Computed values

Formula & Space group & Method & Cell volume V [Å³] & Number of formula units Z & Volume per atom [Å³] \\
\hline
trigonal YScGaN$_3$ & P3m1 & PET-OMAD-S (machine-learned potential) & 69.43 & 1 & 11.57 \\